First-principles data

Calculations on tetragonal Li2CaSiSe4 (space group I-42m) with r²SCAN yield a mean Bader charge (Li) of 0.89 e, a mean Bader charge (Ca) of 1.56 e, a mean Bader charge (Si) of 2.28 e and a mean Bader charge (Se) of -1.40 e.

Calculations on orthorhombic La5Sn2Sb2 (space group Cmce) with r²SCAN+rVV10 yield a mean Bader charge (La) of 1.35 e, a mean Bader charge (Sn) of -1.65 e and a mean Bader charge (Sb) of -1.71 e.